orthorhombic hafnium zirconium nitride (HfZrN) in Pmn2<sub>1</sub> was studied in DFT (PBE), where its cell volume equals 95.19 Å³, its number of formula units Z equals 2 and its volume per atom equals 15.86 Å³.
Li2MnS2 in Ibam was studied in r2SCAN meta-GGA, where its volume of the unit cell (Z = 4) equals 348.4 Å³.
Within PET-OMat-S (machine-learned potential), vacancy-ordered double perovskite Rb<sub>2</sub>SnCl<sub>6</sub> in Fm-3m is found to have a unit cell volume (36 atoms) of 1141 Å³.
Within DFT (PBEsol), tetragonal SbSO in I4/mmm is found to have a unit cell volume of 205.5 Å³, a number of formula units Z of 4 and a volume per atom of 17.13 Å³.
tetragonal barium bismuth tantalum oxide (Ba<sub>2</sub>BiTaO<sub>6</sub>) in P4/mmm was studied in r2SCAN meta-GGA, where its volume of the unit cell (Z = 1) equals 158.8 Å³.
tetragonal barium tungsten oxide (BaWO<sub>4</sub>) in P4/nbm was studied in PBE0, where its unit cell volume (12 atoms) equals 203.4 Å³ and its volume per atom equals 16.95 Å³.
Within HSE06 hybrid DFT, LaMn2Ge2 in Fmmm is found to have a unit cell volume (Z = 4) of 413.1 Å³.
tetragonal intermetallic Zr<sub>3</sub>HfZn<sub>4</sub> in P4/mmm was studied in DFT (PBEsol), where its volume of the conventional unit cell equals 141.6 Å³ and its number of atoms in the cell equals 8.
Within r2SCAN meta-GGA, cubic intermetallic Li<sub>2</sub>PdPb in F-43m is found to have a volume of the conventional unit cell of 271.0 Å³ and a number of formula units Z of 4.
Within BEEF-vdW, monoclinic RbGeH<sub>2</sub> in C2 is found to have a volume of the conventional unit cell of 428.8 Å³, a number of formula units Z of 4 and a volume per atom of 26.80 Å³.
trigonal Ga<sub>2</sub>BAs<sub>2</sub>Sb in P3m1 was studied in PET-OMAD-S (machine-learned potential), where its unit-cell volume (12 atoms) equals 253.4 Å³ and its volume per atom equals 21.12 Å³.
orthorhombic nickel gallium antimonide (Ni<sub>2</sub>GaSb) in Pmn2<sub>1</sub> was studied in PET-OMat-S (machine-learned potential), where its cell volume (8 atoms) equals 123.3 Å³.
Within PET-OMAD-S (machine-learned potential), MgGeO3 in Pbca is found to have a unit cell volume (Z = 16) of 906.0 Å³.
Within r2SCAN meta-GGA, Ag2Al2STe3 in C2 is found to have a conventional cell volume (16 atoms) of 448.4 Å³.
tetragonal CaGeN in P4/nmm was studied in MACE-MPA-0 (machine-learned potential), where its cell volume V equals 96.07 Å³ and its number of formula units Z equals 2.
Within r2SCAN+rVV10, hexagonal intermetallic TiZr<sub>8</sub> in P6/mmm is found to have a volume of the conventional unit cell of 199.3 Å³ and a number of atoms in the cell of 9.
Within DFT-LDA, Cu2CdSiTe4 in Aem2 is found to have a unit cell volume (Z = 4) of 872.0 Å³.
Within DFT (PBEsol), CeMg2Si2-type BaPd<sub>2</sub>As<sub>2</sub> is found to have a cell volume of 105.8 Å³, a number of formula units Z of 1 and a volume per atom of 21.17 Å³.
Within DFT (PBEsol), B3PAsSb in P3m1 is found to have a unit-cell volume (6 atoms) of 85.98 Å³.
Within DFT (PBEsol), β-quartz GeO<sub>2</sub> is found to have a unit cell volume of 148.1 Å³ and a number of formula units Z of 3.
Cs3Cu5O4 in C2/m was studied in DFT (PBEsol), where its volume of the unit cell equals 587.5 Å³ and its number of atoms in the cell equals 24.
Cu(BF4)F in C2/c was studied in r2SCAN+U+rVV10, where its volume of the conventional unit cell equals 328.2 Å³, its number of atoms in the cell equals 28 and its volume per atom equals 11.72 Å³.
monoclinic barium strontium niobium oxide (BaSrNb<sub>4</sub>O<sub>12</sub>) in P2/m was studied in SevenNet-l3i5 (machine-learned potential), where its unit cell volume (18 atoms) equals 256.4 Å³.
Within DFT-LDA, cubic Ca<sub>3</sub>PCl<sub>3</sub> is found to have a volume of the conventional unit cell of 172.8 Å³ and a number of formula units Z of 1.
trigonal CaB<sub>2</sub>O<sub>3</sub>F<sub>2</sub> in P31m was studied in SevenNet-0 (machine-learned potential), where its unit cell volume equals 78.23 Å³ and its number of atoms in the cell equals 8.
trigonal platinum germanide (Pt<sub>3</sub>Ge<sub>2</sub>) in P-3m1 was studied in PET-MAD-S 1.6 (machine-learned potential), where its cell volume V (5 atoms) equals 85.99 Å³ and its volume per atom equals 17.20 Å³.
Within r2SCAN meta-GGA, cubic cerium nickel phosphide (Ce<sub>6</sub>Ni<sub>6</sub>P<sub>17</sub>) in I-43m is found to have a unit cell volume of 1033 Å³ and a number of atoms in the cell of 58.
Within r2SCAN meta-GGA, triclinic NaSr<sub>4</sub>GdYAl(BO<sub>3</sub>)<sub>6</sub> in P1 is found to have a cell volume V of 379.2 Å³ and a number of formula units Z of 1.
orthorhombic GeSnO<sub>4</sub> in Cmmm was studied in DFT (PBEsol), where its unit cell volume equals 129.5 Å³ and its number of formula units Z equals 2.
trigonal Al<sub>4</sub>PN<sub>2</sub>Sb in P3m1 was studied in DFT (PBE), where its unit cell volume (8 atoms) equals 131.0 Å³.
Within SevenNet-l3i5 (machine-learned potential), tetragonal cesium potassium silver fluoride (Cs<sub>3</sub>KAg<sub>4</sub>F<sub>12</sub>) in P422 is found to have a unit-cell volume of 362.5 Å³ and a number of formula units Z of 1.
hexagonal nickel silicide (Ni<sub>3</sub>Si) in P6<sub>3</sub>/mmc was studied in r2SCAN+SOC, where its cell volume V equals 83.35 Å³, its number of atoms in the cell equals 8 and its volume per atom equals 10.42 Å³.